Ba₈Sr₂Zn in No. 71 by r²SCAN -> mean Bader basin volume V_Bader of Ba 54.8 Å³, mean Bader basin volume V_Bader of Sr 75.7 Å³, mean Bader basin volume V_Bader of Zn 61.0 Å³
face-centered cubic Pd(100) on a tetragonal Cs₂HgO₂(001) substrate by r2SCAN+rVV10 -> minimum distance across the interface d_min 3.30 Å, interface dipole 2.44 eV
SrPdPtAl5 in Imm2 by r²SCAN (remark: metallic, and in good metals electrons carry most of the heat) -> K/G 1.69, longitudinal sound velocity 5.17 km/s, sound velocity vT (shear mode) 2.98 km/s, mean sound velocity vm 3.30 km/s, ΘD 369 K, minimal lattice thermal conductivity (k_min) 0.87 W/m-K
PdAuAg2Sn6 in P2, +1.6% uniaxial strain along [100], other dimensions held by PBEsol -> N(E) within ~0.2 eV of EF 0.410 states/eV per atom, strain-induced change in total energy 1.736 meV atom⁻¹, uniaxial stress (tension positive) 1.487 GPa
NaTl₂Cl₃ in No. 65 by r2SCAN with the gap of HSE06, with independent particles -> k_film(193 nm) 1.34, thin-film refractive index (n) at λ = 193 nm 1.84
Y₄CTe in No. 15 by r²SCAN -> total magnetic moment per atom 0.04 μB per atom
Y3ZrAl8 in P3m1 by r²SCAN (remark: metallic, and in good metals electrons carry most of the heat) -> K/G 1.24, longitudinal sound velocity 6.86 km/s, sound velocity vT (shear mode) 4.28 km/s, mean sound velocity vm 4.72 km/s, ΘD 522 K, minimal lattice thermal conductivity (k_min) 1.2 W/m-K
Y₄O₃I₄ in No. 25 by HSE06 -> theoretical E_gap 1.54 eV
Ba2SrIn2As4 in C2/m by HSE06 + SOC -> carrier concentration n = p in the undoped material at 600 K 4.7e+16 cm^-3, carrier concentration n = p in the undoped material at 900 K 1e+18 cm^-3
C₁₄H₁₂F₂N₄S₂ in No. 2 by r2SCAN + SOC -> valence-band spin splitting Δv 0.00 meV, spin-splitting parameter α of the valence band 0.00 eV Å, conduction-band spin splitting 0.00 meV, CB spin-splitting coefficient α 0.00 eV Å
A15 Nb by PBEsol -> N(E) within ~0.2 eV of EF 1.427 states/eV per atom
Pb₅Zr₄TiO₁₅ in No. 8 by r²SCAN -> hole–LO-phonon Fröhlich coupling αh 2.45, Eb (hole polaron) 155 meV, hole polaron effective mass 1.6 m_0, mean polar LO phonon energy 61 meV
Zr4C3N in R-3m by r²SCAN -> maximum ρλ over the transport axes 39.8 ×10⁻¹⁶ Ω m²
Co₃FeS₄ in No. 215 by r²SCAN -> L* 67, a* (CIELAB colour) 5, CIELAB b* (+ yellow, − blue) 7, C*ab 8
pyrite-type PtAs₂(100) deposited on orthorhombic perovskite KNbO₃(010) by r2SCAN+rVV10 with HSE06 band edges -> VBM of PtAs₂ relative to KNbO₃ 2.77 eV
SrLaCuTe2S in Cmcm, holes by r2SCAN + SOC (remark: The undoped crystal's own electrons and holes change the coefficient by 10 μV/K or more up to 10¹⁸ per cm³ at 900 K, and the second set's often at heavier doping and lower temperature too. Those values hang on the gap, and on giving electrons and holes the same relaxation time. r2SCAN usually makes a gap too narrow. HSE06 gives these bands a gap of 1.07 eV) -> Seebeck coefficient (1e+18 cm⁻³ doping, 900 K) 393 μV K⁻¹, Seebeck coefficient (1e+19 cm⁻³ doping, 900 K) 466 μV K⁻¹, Seebeck coefficient (1e+20 cm⁻³ doping, 900 K) 280 μV K⁻¹, Seebeck coefficient (1e+21 cm⁻³ doping, 900 K) 125 μV K⁻¹